Calculations on LiCrP2O7 (lithium chromium pyrophosphate) (P2_1) with r2SCAN+U yield a 50 K vibrational entropy of 7 J/(mol K), a 100 K vibrational entropy of 31 J/(mol K), a 200 K vibrational entropy of 94 J/(mol K), a 298 K vibrational entropy of 154 J/(mol K), a 600 K vibrational entropy of 298 J/(mol K) and a 1000 K vibrational entropy of 424 J/(mol K).